r2SCAN meta-GGA run on Fe1 Ge1 Hf1 (space group P4/nmm, tetragonal) finished: saturation magnetization = 0.62 T, degree of spin polarisation at the Fermi energy = 2 %
r2SCAN+rVV10 run on Au1 I3 P1 (space group P1̄, triclinic) finished: electron occupation of the 5d subshell per gold atom = 9.4, Au 5d-band center vs. VBM (occupied states) = -4.88 eV, electron occupation of the 3p subshell per phosphorus atom = 3.3, electron occupation of the 5p subshell per iodine atom = 5.1, I 5p-band center vs. VBM (occupied states) = -2.12 eV
r2SCAN meta-GGA run on Au5 Zr1 (space group C2/m, monoclinic) finished: plasma frequency ω_p = 4.70 eV, RMS Fermi velocity = 6.01 ×10⁵ m/s, interconnect figure of merit ρλ = 14.3 ×10⁻¹⁶ Ω m², ħω_p,min = 4.14 eV, max. plasma freq. = 5.37 eV, resistivity–mean free path product along the best axis = 11.5 ×10⁻¹⁶ Ω m²
r2SCAN+rVV10 run on Gd1 K1 S2(101̄4) slab (space group R3̄m, rhombohedral), S-terminated, with KGd beneath, from the bulk band edges finished: surface IP = 5.1 eV
r2SCAN+rVV10 run on Cl1 Na1 finished: net magnetic moment μ = 0.0 μB per atom
r2SCAN meta-GGA run on Hf3Ti3NiSb2 (space group P-62m), (10-10) surface, ending in Hf over Sb finished: workfunction = 4.0 eV
r2SCAN meta-GGA run on Mg2 Nd1 Ni9 (space group R3̄m, rhombohedral) finished: EFG tensor eigenvalue V_zz for Mg = 0.05 ×10²¹ V/m², electric field gradient asymmetry η at the magnesium nucleus = 0.00, absolute value of the nuclear quadrupole coupling constant of magnesium = 0.238 MHz, highest nuclear quadrupole resonance frequency of magnesium = 0.071 MHz
r2SCAN with HSE06 band edges run on gamma-TeO₂ (space group P2₁2₁2₁, orthorhombic), Fe-for-Te substitution, at the chemical potential limit most favorable to the defect finished: charge-state -1 formation energy (E_F at the VB maximum) = 3.49 eV, charge-state -2 formation energy (E_F at the VB maximum) = 6.41 eV, charge-state -3 formation energy (E_F at the VB maximum) = 10.38 eV
HSE06 hybrid DFT run on CoSnBr6 (space group C2/c) finished: calculated electronic band gap of a single layer = 2.88 eV
r2SCAN+U run on YCrTeO6 (space group P-31c), (0001) surface, ending in half a plane of Y over 3 O finished: position of filled surface states above the valence band edge = 0.84 eV, isotropic surface stress f (tensile positive) = -4.6 N/m
r2SCAN meta-GGA run on tungsten bronze Ba₃ZrNb₄O₁₅ (space group P4bm, tetragonal) finished: volume = 14 Å3/atom
HSE06 hybrid DFT run on amorphous Sc₂O₃, Br-for-O substitution, mean across sites (remark: this method missed its lab check; a learned potential made the glass; only 2 of 5 sites gave a value) finished: vertical charge transition level above the VBM, charge -1 to 0 = 4.36 eV, unrelaxed charge transition level, energy below E_CBM, -1 → 0 in the -1 geometry = 1.13 eV
GGA-PBEsol run on Be3 Hg4 Se2 Te5 (space group R3m, rhombohedral) finished: lowest q = 0 optical phonon frequency ν_opt (minus sign if imaginary) = 14.16 cm^-1
r2SCAN meta-GGA run on In2 Mg5 (space group Ibam, orthorhombic) finished: root-mean-square displacement of magnesium atoms along a at 298 K = 0.139 Å, u_rms(Mg) along b at 298 K = 0.130 Å, root-mean-square displacement of magnesium along the c axis at 298 K = 0.129 Å, root-mean-square displacement of indium atoms along a at 298 K = 0.108 Å, u_rms(In) along b at 298 K = 0.121 Å, root-mean-square displacement of indium along the c axis at 298 K = 0.116 Å
r2SCAN meta-GGA run on Nb2 Te3 (space group P2₁/m, monoclinic) finished: absorptive part of the interband relative permittivity at 3 eV = 15, absorptive part of the interband relative permittivity at 5 eV = 11
r2SCAN meta-GGA run on CaPdGa (space group Pnma) finished: d_NN(Pd–Ga) = 2.60 Å, d_NN(Ca–Pd) = 3.00 Å